DFT results

Compound, Space group, System, Functional, Result
magnesium cyanamide, "P63/mmc, no. 194", -, hybrid DFT (HSE06), calculated E_gap 5.0 eV
Hf3Se5S, -, "Te on the S site (Te_{S}) in a sheet, substitution level 1/4", DFT (PBEsol), CBM depth below vacuum 5.1 eV
KAuS, Pmma, -, DFT (r2SCAN), electronic part of the relative permittivity (εel) 4.61; min. optical phonon freq. (Γ point) 17 cm-1; highest phonon frequency at Γ with the non-analytical term correction 356 cm-1
B2 RhAl, Pm-3m, -, DFT (PBEsol), density of states within about 0.2 eV of the Fermi energy 0.269 states/eV per atom; mean Fermi speed 5.708 10⁵ m/s; Voigt–Reuss–Hill shear modulus 100.0 GPa; isotropic Young's modulus in the Voigt–Reuss–Hill (VRH) scheme 259.6 GPa; elastic stiffness c11 314.5 GPa; elastic stiffness c12 162.6 GPa